First-principles data

According to DFT-r2SCAN, SnSi7 (I-42m, #121) (same cell size and shape as GeSi7) has a lowest optical phonon at the zone centre (negative if imaginary) of 105.9 cm⁻¹. At the DFT-r2SCAN level, Rh2Ga (Pnma, #62) shows a formation energy of -0.5 eV per atom. At the CAM-B3LYP level, Sr2AgAuO4 (C2/m, #12) shows a calculated band gap of 5.8 eV. At the r²SCAN and HSE06 level, Cs2AgF4 (Cmce, #64) shows a strongest infrared line of 365 cm-1, a strongest infrared line's intensity of 320 km/mol, a total infrared intensity of 1145 km/mol and a highest polar longitudinal frequency of 440 cm-1.